Simulation summary

Co2FeGeO6 in R3 | r2SCAN+U and HSE06 | highest electromechanical coupling k² in the thickness-shear mode: 5.5 % | maximum clamped-film piezoelectric constant e31,f: 0.79 C m⁻² | max. energy harvesting FoM: 5.4 GPa
La3Pt4Si4 in Immm, orthorhombic | r2SCAN | K0: 126 GPa
Al3Fe2O12Y3 garnet | r2SCAN+U | yttrium phonon band centre: 186 cm^-1 | iron phonon band centre: 257 cm^-1 | aluminum phonon band centre: 475 cm^-1 | oxygen phonon band centre: 461 cm^-1
Gd5Lu3O12 in I2_12_12_1, orthorhombic, absolute temperature 600 K | r2SCAN | 50% quantile of the κL-weighted phonon frequency distribution: 46 cm^-1 | 90% quantile of the κL-weighted phonon frequency distribution: 107 cm^-1